Calculated properties

We ran r2SCAN meta-GGA on Ga2La5 (Ibam, orthorhombic) and found that its unit cell volume (28 atoms) is 850.9 Å³ and its volume per atom is 30.39 Å³.
When Al3NiRhIrZr3 (P-6, hexagonal) is calculated with DFT (PBEsol), the cell volume V (Z = 1) is 148.2 Å³.